{"formula": "tetragonal BaZnAsF", "sg": "P4/nmm", "xc": "DFT-r2SCAN", "unit cell volume (Z = 2) [Å³]": 173.1}
{"formula": "hexagonal Hf₂Sn", "sg": "P6₃/mmc", "xc": "HISS", "unit cell volume (Z = 2) [Å³]": 127.4}
{"formula": "orthorhombic NaFeHf₂O₆", "sg": "Amm2", "xc": "CHGNet 0.3.0 (machine-learned potential)", "remark": "not the ground state", "unit cell volume (20 atoms) [Å³]": 280.1}
{"formula": "monoclinic LiTaSiO₅", "sg": "P2₁/c", "xc": "DFT-r2SCAN", "unit cell volume (32 atoms) [Å³]": 382.1}
{"formula": "ε-Au₃In", "xc": "DFT-PBEsol", "unit cell volume [Å³]": 143.2, "number of formula units Z": 2}
{"formula": "MgZn3Se2Te2", "sg": "Pm", "xc": "AM05", "unit cell volume (8 atoms) [Å³]": 216.6}
{"formula": "orthorhombic TiZnSi", "sg": "Cmcm", "xc": "r2SCAN+SOC", "unit cell volume [Å³]": 178.9, "number of formula units Z": 4}
{"formula": "rhombohedral magnesium germanium nitride", "sg": "R3m", "xc": "DFT (LDA)", "unit cell volume (hexagonal axes) [Å³]": 141.7, "number of formula units Z": 3}
{"formula": "cubic VNiSb", "sg": "F4̄3m", "xc": "DFT-r2SCAN", "unit cell volume (12 atoms) [Å³]": 202.0, "volume per atom [Å³]": 16.83}
{"formula": "tetragonal BaRuAs", "sg": "P4/nmm", "xc": "HSEsol", "unit cell volume (Z = 2) [Å³]": 167.8, "volume per atom [Å³]": 27.97}
{"formula": "WBe4C3", "sg": "P63/mmc", "xc": "DFT-r2SCAN", "unit cell volume [Å³]": 120.8, "number of atoms in the cell": 16, "volume per atom [Å³]": 7.550}
{"formula": "tetragonal InZrN", "sg": "P4/nmm", "xc": "DFT-r2SCAN", "unit cell volume (Z = 2) [Å³]": 104.8, "volume per atom [Å³]": 17.47}
{"formula": "orthorhombic NbW₂Mo", "sg": "Immm", "xc": "HISS", "unit cell volume [Å³]": 128.5, "number of atoms in the cell": 8, "volume per atom [Å³]": 16.06}
{"formula": "triclinic C₂₀H₁₂ClFO₂S", "sg": "P1̄", "xc": "r2SCAN+rVV10", "unit cell volume (74 atoms) [Å³]": 767.4, "volume per atom [Å³]": 10.37}
{"formula": "tetragonal Lu₂Ti₂O₅Se₂", "sg": "I4/mmm", "xc": "DFT-r2SCAN", "unit cell volume (Z = 2) [Å³]": 339.9}
{"formula": "monoclinic Rb₂ZrBr₈", "sg": "C2/m", "xc": "r2SCAN+rVV10", "unit cell volume [Å³]": 865.3, "number of formula units Z": 2}
{"formula": "alpha-germanium(II) selenide", "xc": "rev-vdW-DF2", "unit cell volume (8 atoms) [Å³]": 188.7, "volume per atom [Å³]": 23.58}
{"formula": "chalcopyrite copper aluminum selenide", "xc": "SCAN", "unit cell volume (16 atoms) [Å³]": 343.4}
{"formula": "monoclinic mercury(II) selenide", "sg": "C2/c", "xc": "DFT-PBEsol", "unit cell volume [Å³]": 1161, "number of atoms in the cell": 40}
{"formula": "tetragonal MnCoAl₂", "sg": "P4/mmm", "xc": "DFT-r2SCAN", "unit cell volume [Å³]": 49.60, "number of atoms in the cell": 4, "volume per atom [Å³]": 12.40}
{"formula": "gamma-indium(II) selenide", "xc": "rev-vdW-DF2", "unit cell volume (hexagonal axes) [Å³]": 358.7, "number of atoms in the cell": 12}
{"formula": "Ga4N3As", "sg": "P3m1", "xc": "DFT-PBEsol", "unit cell volume (8 atoms) [Å³]": 109.9}
{"formula": "PtSiS", "sg": "Pca21", "xc": "DFT-r2SCAN", "unit cell volume (12 atoms) [Å³]": 196.1, "volume per atom [Å³]": 16.34}
{"formula": "Li4SrN2", "sg": "I41/amd", "xc": "PET-MAD-S 1.6+D3(BJ) (machine-learned potential)", "unit cell volume [Å³]": 378.9, "number of formula units Z": 4}
{"formula": "rhombohedral SrRuHgH₆", "sg": "R3m", "xc": "DFT-r2SCAN", "unit cell volume (hexagonal axes) [Å³]": 308.2, "number of atoms in the cell": 27, "volume per atom [Å³]": 11.42}
{"formula": "rhombohedral Al₄PAs₃", "sg": "R3m", "xc": "WC", "unit cell volume (hexagonal axes) [Å³]": 534.6, "number of formula units Z": 3}
{"formula": "trigonal Li₂MnBr₆", "sg": "P3̄1m", "xc": "r2SCAN+U", "unit cell volume [Å³]": 220.5, "number of atoms in the cell": 9}
{"formula": "monoclinic Ag₃Cu₃Al₂", "sg": "Pm", "xc": "PET-OMAD-S (machine-learned potential)", "unit cell volume (8 atoms) [Å³]": 113.0}
{"formula": "cubic LaTi₂Al₂₀", "sg": "Fd3̄m", "xc": "revPBE", "unit cell volume (Z = 8) [Å³]": 3262}
{"formula": "orthorhombic FeMnF₄", "sg": "Cmmm", "xc": "DFT-PBE", "unit cell volume [Å³]": 155.6, "number of formula units Z": 2, "volume per atom [Å³]": 12.97}
{"formula": "NiMnO2", "sg": "R-3m", "xc": "r2SCAN+U", "unit cell volume (hexagonal axes, 12 atoms) [Å³]": 119.6}
{"formula": "rhombohedral diantimony tritelluride", "sg": "R3̄m", "xc": "DFT (LDA)", "unit cell volume (hexagonal axes) [Å³]": 459.9, "number of atoms in the cell": 15}